{"formula": "Sc4CoTe", "sg": "P2_1/m", "xc": "r2SCAN", "Co-projected spin moment magnitude from a calculation with spin-orbit coupling [μB]": 0.29}
{"formula": "Ba2CaBi2CuF14", "sg": "C2/c", "xc": "r2SCAN+U", "Cu-projected spin moment magnitude from a calculation with spin-orbit coupling [μB]": 0.80, "total spin magnetization with SOC [μB per formula unit]": 1.00}
{"formula": "VMnRuPt", "sg": "Pmmm", "xc": "r2SCAN", "V-projected spin moment magnitude from a calculation with spin-orbit coupling [μB]": 1.29, "Mn-projected spin moment magnitude from a calculation with spin-orbit coupling [μB]": 3.62, "Ru-projected spin moment magnitude from a calculation with spin-orbit coupling [μB]": 0.59, "total spin magnetization with SOC [μB per formula unit]": 2.94}
{"formula": "Ce5PuP6", "sg": "C2/m", "xc": "r2SCAN", "Ce-projected spin moment magnitude from a calculation with spin-orbit coupling [μB]": 0.83, "Pu-projected spin moment magnitude from a calculation with spin-orbit coupling [μB]": 4.54}
{"formula": "La10Sn3Ge3", "sg": "P-62m", "xc": "r2SCAN", "La-projected spin moment magnitude from a calculation with spin-orbit coupling [μB]": 0.17, "total spin magnetization with SOC [μB per formula unit]": 4.46}
{"formula": "AgGeTeO6", "sg": "C2/c", "xc": "r2SCAN", "Ag-projected spin moment magnitude from a calculation with spin-orbit coupling [μB]": 0.48}
{"formula": "Tl4Ce3InS8", "sg": "R-3m", "xc": "r2SCAN+rVV10", "Ce-projected spin moment magnitude from a calculation with spin-orbit coupling [μB]": 0.93, "total spin magnetization with SOC [μB per formula unit]": 0.97}
{"formula": "Ni3PdPt3", "sg": "R-3", "xc": "r2SCAN", "Ni-projected spin moment magnitude from a calculation with spin-orbit coupling [μB]": 0.97, "Pd-projected spin moment magnitude from a calculation with spin-orbit coupling [μB]": 0.25, "Pt-projected spin moment magnitude from a calculation with spin-orbit coupling [μB]": 0.31, "total spin magnetization with SOC [μB per formula unit]": 3.85}
{"formula": "HgIr2O6", "sg": "C2/m", "xc": "r2SCAN", "Ir-projected spin moment magnitude from a calculation with spin-orbit coupling [μB]": 0.55}
{"formula": "TlSrLaCuO5", "sg": "P4mm", "xc": "r2SCAN", "Cu-projected spin moment magnitude from a calculation with spin-orbit coupling [μB]": 0.49}
{"formula": "CsCeGeTe3", "sg": "Cmcm", "xc": "r2SCAN+rVV10", "Ce-projected spin moment magnitude from a calculation with spin-orbit coupling [μB]": 1.05}
{"formula": "TlMnSbCl6", "sg": "P312", "xc": "r2SCAN+U+rVV10", "Mn-projected spin moment magnitude from a calculation with spin-orbit coupling [μB]": 4.50}
{"formula": "K3Pu(BO3)2", "sg": "C2/m", "xc": "r2SCAN+U", "Pu-projected spin moment magnitude from a calculation with spin-orbit coupling [μB]": 4.29, "total spin magnetization with SOC [μB per formula unit]": 4.86}
{"formula": "Rb3NI", "sg": "P-1", "xc": "r2SCAN+rVV10", "N-projected spin moment magnitude from a calculation with spin-orbit coupling [μB]": 0.19, "total spin magnetization with SOC [μB per formula unit]": 0.58}
{"formula": "Hf2MnCo2", "sg": "Immm", "xc": "r2SCAN", "Mn-projected spin moment magnitude from a calculation with spin-orbit coupling [μB]": 3.30, "Co-projected spin moment magnitude from a calculation with spin-orbit coupling [μB]": 0.88}
{"formula": "Ba3ZnOs2O9", "sg": "P63/mmc", "xc": "r2SCAN", "Os-projected spin moment magnitude from a calculation with spin-orbit coupling [μB]": 1.03}